First-principles data

rhombohedral CoGa<sub>4</sub>Ir<sub>2</sub>Y (R-3m) | r2SCAN meta-GGA | Y 4d projected DOS at the Fermi level (states/eV per Y atom) 0.63 | Co 3d projected DOS at the Fermi level (states/eV per Co atom) 0.57 | Ir 5d projected DOS at the Fermi level (states/eV per Ir atom) 0.44 | Ga 4s projected DOS at the Fermi level (states/eV per Ga atom) 0.021 | Ga 4p projected DOS at the Fermi level (states/eV per Ga atom) 0.23
Ta2Pd3Pt4 (C2/m) | r2SCAN meta-GGA | Ta 5d projected DOS at the Fermi level (states/eV per Ta atom) 0.70 | Pd 4d projected DOS at the Fermi level (states/eV per Pd atom) 0.28 | Pt 5d projected DOS at the Fermi level (states/eV per Pt atom) 0.31
Sr2RhPt3Ga4 (P-4m2) | r2SCAN meta-GGA | Sr 4d projected DOS at the Fermi level (states/eV per Sr atom) 0.32 | Rh 4d projected DOS at the Fermi level (states/eV per Rh atom) 0.28 | Pt 5d projected DOS at the Fermi level (states/eV per Pt atom) 0.21 | Ga 4s projected DOS at the Fermi level (states/eV per Ga atom) 0.068 | Ga 4p projected DOS at the Fermi level (states/eV per Ga atom) 0.41
monoclinic CuSc<sub>6</sub>Se<sub>5</sub> (C2/m) | r2SCAN meta-GGA | Cu 3d projected DOS at the Fermi level (states/eV per Cu atom) 0.092 | Sc 3d projected DOS at the Fermi level (states/eV per Sc atom) 0.45 | Se 4p projected DOS at the Fermi level (states/eV per Se atom) 0.041
orthorhombic Ir<sub>3</sub>Sc<sub>2</sub>Si<sub>4</sub> (Cmce) | r2SCAN meta-GGA | Sc 3d projected DOS at the Fermi level (states/eV per Sc atom) 0.57 | Ir 5d projected DOS at the Fermi level (states/eV per Ir atom) 0.36 | Si 3p projected DOS at the Fermi level (states/eV per Si atom) 0.22
orthorhombic Al<sub>5</sub>FeRu<sub>6</sub> (Cmmm) | r2SCAN meta-GGA | Fe 3d projected DOS at the Fermi level (states/eV per Fe atom) 0.38 | Ru 4d projected DOS at the Fermi level (states/eV per Ru atom) 1.07 | Al 3p projected DOS at the Fermi level (states/eV per Al atom) 0.13
rhombohedral ScTe<sub>8</sub>Ti<sub>4</sub> (R-3m) | r2SCAN+rVV10 | Sc 3d projected DOS at the Fermi level (states/eV per Sc atom) 0.19 | Ti 3d projected DOS at the Fermi level (states/eV per Ti atom) 1.10 | Te 5s projected DOS at the Fermi level (states/eV per Te atom) 0.005 | Te 5p projected DOS at the Fermi level (states/eV per Te atom) 0.088
tetragonal Mg<sub>2</sub>Pd<sub>9</sub>V (P4/mmm) | r2SCAN meta-GGA | V 3d projected DOS at the Fermi level (states/eV per V atom) 1.25 | Pd 4d projected DOS at the Fermi level (states/eV per Pd atom) 0.83
tetragonal BiInSn<sub>2</sub> (I4/mmm) | r2SCAN+rVV10 | In 5s projected DOS at the Fermi level (states/eV per In atom) 0.097 | In 5p projected DOS at the Fermi level (states/eV per In atom) 0.36 | Sn 5s projected DOS at the Fermi level (states/eV per Sn atom) 0.088 | Sn 5p projected DOS at the Fermi level (states/eV per Sn atom) 0.50 | Bi 6s projected DOS at the Fermi level (states/eV per Bi atom) 0.037 | Bi 6p projected DOS at the Fermi level (states/eV per Bi atom) 0.66
orthorhombic CoIn<sub>4</sub>Y (Cmcm) | r2SCAN meta-GGA | Y 4d projected DOS at the Fermi level (states/eV per Y atom) 0.37 | Co 3d projected DOS at the Fermi level (states/eV per Co atom) 0.78 | In 5s projected DOS at the Fermi level (states/eV per In atom) 0.042 | In 5p projected DOS at the Fermi level (states/eV per In atom) 0.19
FeB2 (P63/mmc) | r2SCAN meta-GGA | Fe 3d projected DOS at the Fermi level (states/eV per Fe atom) 0.64 | B 2p projected DOS at the Fermi level (states/eV per B atom) 0.082
tetragonal Be<sub>12</sub>Mo (I4/mmm) | r2SCAN meta-GGA | Mo 4d projected DOS at the Fermi level (states/eV per Mo atom) 0.79
tetragonal HfMgSb (P4/nmm) | r2SCAN meta-GGA | Hf 5d projected DOS at the Fermi level (states/eV per Hf atom) 0.57 | Sb 5s projected DOS at the Fermi level (states/eV per Sb atom) 0.002 | Sb 5p projected DOS at the Fermi level (states/eV per Sb atom) 0.061
hexagonal CuHf<sub>4</sub>InN<sub>2</sub> (P-6m2) | r2SCAN meta-GGA | Hf 5d projected DOS at the Fermi level (states/eV per Hf atom) 0.57 | Cu 3d projected DOS at the Fermi level (states/eV per Cu atom) 0.12 | In 5s projected DOS at the Fermi level (states/eV per In atom) 0.016 | In 5p projected DOS at the Fermi level (states/eV per In atom) 0.11 | N 2p projected DOS at the Fermi level (states/eV per N atom) 0.084
trigonal ordered LaAuSn<sub>0.5</sub>Ge<sub>0.5</sub> (P3m1) | r2SCAN meta-GGA | Ge 4p projected DOS at the Fermi level (states/eV per Ge atom) 0.070
Ni3IrZn4 (Pmmm) | r2SCAN meta-GGA | Ni 3d projected DOS at the Fermi level (states/eV per Ni atom) 0.35 | Ir 5d projected DOS at the Fermi level (states/eV per Ir atom) 0.28 | Zn 3d projected DOS at the Fermi level (states/eV per Zn atom) 0.012
Sr3In2Sn4 (C2/m) | r2SCAN meta-GGA | Sr 4d projected DOS at the Fermi level (states/eV per Sr atom) 0.099 | In 5s projected DOS at the Fermi level (states/eV per In atom) 0.059 | In 5p projected DOS at the Fermi level (states/eV per In atom) 0.067 | Sn 5s projected DOS at the Fermi level (states/eV per Sn atom) 0.021 | Sn 5p projected DOS at the Fermi level (states/eV per Sn atom) 0.13
tetragonal AuCuIn<sub>2</sub>Se<sub>4</sub> (I-42m) | r2SCAN+rVV10 | Cu 3d projected DOS at the Fermi level (states/eV per Cu atom) 0.015 | Au 5d projected DOS at the Fermi level (states/eV per Au atom) 0.008 | In 5s projected DOS at the Fermi level (states/eV per In atom) 0.00 | In 5p projected DOS at the Fermi level (states/eV per In atom) 0.00 | Se 4p projected DOS at the Fermi level (states/eV per Se atom) 0.008
LaZnBi2 (I4/mmm) | r2SCAN+rVV10 | La 5d projected DOS at the Fermi level (states/eV per La atom) 0.46 | La 4f projected DOS at the Fermi level (states/eV per La atom) 0.16 | Zn 3d projected DOS at the Fermi level (states/eV per Zn atom) 0.004 | Bi 6s projected DOS at the Fermi level (states/eV per Bi atom) 0.030 | Bi 6p projected DOS at the Fermi level (states/eV per Bi atom) 0.28
BaIn2Sb (P4mm) | r2SCAN+rVV10 | Ba 5d projected DOS at the Fermi level (states/eV per Ba atom) 0.25 | In 5s projected DOS at the Fermi level (states/eV per In atom) 0.028 | In 5p projected DOS at the Fermi level (states/eV per In atom) 0.20 | Sb 5s projected DOS at the Fermi level (states/eV per Sb atom) 0.003 | Sb 5p projected DOS at the Fermi level (states/eV per Sb atom) 0.14
orthorhombic Hf<sub>2</sub>ScZn<sub>2</sub> (Cmcm) | r2SCAN meta-GGA | Sc 3d projected DOS at the Fermi level (states/eV per Sc atom) 0.90 | Hf 5d projected DOS at the Fermi level (states/eV per Hf atom) 0.70 | Zn 3d projected DOS at the Fermi level (states/eV per Zn atom) 0.013
tetragonal AsPd<sub>5</sub>Sn (P4/mmm) | r2SCAN meta-GGA | Pd 4d projected DOS at the Fermi level (states/eV per Pd atom) 0.37 | Sn 5s projected DOS at the Fermi level (states/eV per Sn atom) 0.058 | Sn 5p projected DOS at the Fermi level (states/eV per Sn atom) 0.67 | As 4s projected DOS at the Fermi level (states/eV per As atom) 0.10 | As 4p projected DOS at the Fermi level (states/eV per As atom) 0.47
orthorhombic CoGd<sub>3</sub> (Pnma) | r2SCAN meta-GGA | Gd 5d projected DOS at the Fermi level (states/eV per Gd atom) 0.63 | Gd 4f projected DOS at the Fermi level (states/eV per Gd atom) 0.022 | Co 3d projected DOS at the Fermi level (states/eV per Co atom) 0.46
BaSr2Au6 (P6/mmm) | r2SCAN meta-GGA | Ba 5d projected DOS at the Fermi level (states/eV per Ba atom) 0.33 | Sr 4d projected DOS at the Fermi level (states/eV per Sr atom) 0.31 | Au 5d projected DOS at the Fermi level (states/eV per Au atom) 0.043